CuAl [Pmma] by r²SCAN -> unit cell volume (Z = 2) 51.96 Å³, volume per atom 12.99 Å³
NiZn$_{3}$ [Pm$\bar{3}$m] by r²SCAN -> unit cell volume 50.39 Å³, number of formula units Z 1
Sc4CoPt3 [I4/mmm] by r²SCAN -> unit cell volume (Z = 2) 277.6 Å³
Cu$_{4}$Hf$_{2}$Se$_{5}$S [Pm] by GGA-PBEsol -> unit cell volume 242.0 Å³, number of atoms in the cell 12
TlNaS [P4/nmm] by PET-OMAD-S+D3(BJ) (machine-learned potential) -> unit cell volume (Z = 2) 138.6 Å³
Cd3Mg3Se5Te [Cm] by r²SCAN -> unit cell volume (24 atoms) 686.9 Å³
CsCl-type RuSi [Pm-3m] by GGA-PBEsol -> unit cell volume 24.67 Å³, number of formula units Z 1
LiSrCeCl6 [#163] by r²SCAN+U -> unit cell volume 513.9 Å³, number of atoms in the cell 18
C$_{4}$H$_{8}$I$_{4}$Sn [P$\bar{4}$2$_{1}$c] by r²SCAN+D3(BJ)-ATM+SOC -> unit cell volume 641.0 Å³, number of formula units Z 2
GaAl$_{3}$Sb$_{4}$ [Amm2] by GGA-PBEsol -> unit cell volume (16 atoms) 464.4 Å³
TaTi$_{2}$W$_{3}$C$_{3}$ [P3m1] by rSCAN -> unit cell volume (9 atoms) 114.0 Å³, volume per atom 12.67 Å³
K$_{2}$CuAuI$_{6}$ [I4/mmm] by r²SCAN -> unit cell volume (Z = 2) 786.7 Å³